V2MoCr [P4/mmm], (110) surface, 8.4 Å film; PBEsol; work function Φ: 4.73 eV
NbNi3, (0001) slab, thickness of about 13 Å, with substitution of the outermost Nb by Ta; HISS; work function Φ: 5.12 eV
Sc2Pt4GaAl [P-3m1], (10-10) face, top layer GaAl, then ScPt2; r2SCAN; work function Φ: 4.07 eV
Sc2BiSe [R-3m], (10-10) face, d_slab = 4.6 Å; r2SCAN (remark: doubtful); work function Φ: 4.22 eV